First-principles data

Q: What does DFT (r2SCAN) give for monoclinic SrPbDyTaO₆ (P2₁/c) (remark: 4f moments left out)?
A: The net moment m per formula unit is 0.00 Bohr magnetons.

Task: estimate the DFT (PBEsol) result for rhombohedral Li₂MnV₃O₈ (R3m) (remark: another spin order may be lower).
Answer: net moment m per formula unit 8.00 Bohr magnetons

Q: What does DFT (r2SCAN) give for triclinic Si₂O(PO₄)₂ (P-1)?
A: The net moment m per formula unit is 0.00 Bohr magnetons.

Q: What does DFT (r2SCAN) give for IrRhCoCu (P3m1) (remark: another spin order may be lower)?
A: The net moment m per formula unit is 3.28 Bohr magnetons.

Task: estimate the DFT (r2SCAN) result for monoclinic GeSb₇ (Pm).
Answer: net moment m per formula unit 0.00 Bohr magnetons

Q: What does DFT (r2SCAN) give for rhombohedral LuZnGaO₄ (R3m)?
A: The net moment m per formula unit is 0.00 Bohr magnetons.

Q: What does DFT (r2SCAN) give for trigonal Li₆AsF₃ (P-3)?
A: The net moment m per formula unit is 0.00 Bohr magnetons.

Q: What does r2SCAN+rVV10 give for CrVF6 (R-3)?
A: The net moment m per formula unit is 5.00 Bohr magnetons.

Q: What does DFT (r2SCAN) give for Ca4MgTe3Se2 (Immm)?
A: The net moment m per formula unit is 0.00 Bohr magnetons.

Q: What does DFT (r2SCAN) give for NaLiSiB3 (R-3m)?
A: The net moment m per formula unit is 0.00 Bohr magnetons.

Q: What does r2SCAN+rVV10 give for triclinic C₁₈H₂₄CuN₂O₁₂ (P-1)?
A: The net moment m per formula unit is 1.00 Bohr magnetons.

Q: What does DFT (PBE) give for tetragonal Ti₆NbMoCo₁₆ (I-42m) (remark: another spin order may be lower)?
A: The net moment m per formula unit is 4.41 Bohr magnetons.